| crystal | symmetry | system | functional | result |
|---|---|---|---|---|
| zinc metastannate | R3̄c | mobile electrons | HSE06 + SOC | highest power factor over relaxation time (300 K) 2.0 ×10¹⁰ W/(m K² s); highest power factor over relaxation time (600 K) 5.5 ×10¹⁰ W/(m K² s); highest power factor over relaxation time (900 K) 9.9 ×10¹⁰ W/(m K² s) |
| Ti3V3Si2B | P-62m | - | DFT-r2SCAN | shear modulus 107 GPa; Young's modulus 263 GPa |
| ordered K₀.₅Li₁.₅USe₃ | C2/m | - | r2SCAN+rVV10 | energy above hull 74 meV/atom; cohesive energy 4.29 eV/atom; density 5.49 g/cm³; formation energy with spin-orbit coupling -1.457 eV/atom |
| tellurium dioxide | P1̄ | holes | r2SCAN + SOC | highest power factor over relaxation time (300 K) 17 ×10¹⁰ W/(m K² s); highest power factor over relaxation time (600 K) 20 ×10¹⁰ W/(m K² s); highest power factor over relaxation time (900 K) 19 ×10¹⁰ W/(m K² s) |
| AuCo₃FeTi | R3m | - | MACE-MPA-0 (machine-learned potential) | energy of formation -0.17 eV/atom |
| InGeSb | Cm | - | DFT-PBEsol | density of states within about 0.2 eV of the Fermi level 0.402 states/eV per atom |
| Ru₃CoY₂Si₄ | P4̄m2 | - | DFT-r2SCAN | plasma frequency 4.30 eV; rms Fermi velocity 5.05 ×10⁵ m/s; resistivity times mean free path 14.4 ×10⁻¹⁶ Ω m²; lowest plasma frequency 3.93 eV; highest plasma frequency 4.96 eV; resistivity times mean free path along best axis 12.4 ×10⁻¹⁶ Ω m² |
| BiCaF₆ | R3̄ | - | DFT-r2SCAN | rms displacement along one axis at 0 K (Ca) 0.052 Å; rms displacement along one axis at 0 K (Bi) 0.037 Å; rms displacement along one axis at 0 K (F) 0.079 Å |
| Ba4RhO | Cmcm | - | DFT-r2SCAN | mean Bader charge (Ba) 0.86 e; mean Bader charge (Rh) -1.98 e; mean Bader charge (O) -1.47 e |
| LaPd2Al2 | P4/nmm | - | DFT-r2SCAN | absorption of a small sphere in water (400 to 700 nm) 32 μm²/μm³; absorption of a small sphere in water (700 to 1350 nm) 4.9 μm²/μm³ |
| Tl₂K₂Se₂S | C2/m | - | r2SCAN+rVV10 | field gradient Vzz (Se) -7.11 ×10²¹ V/m²; field gradient's asymmetry (Se) 0.43; field gradient Vzz (S) 24.8 ×10²¹ V/m²; field gradient's asymmetry (S) 0.03; quadrupole coupling size (S) 41.6 MHz; highest NQR line (S) 20.8 MHz |
| YNbNi10 | Pmmm | - | r2SCAN + SOC | spin magnetisation 0.25 T |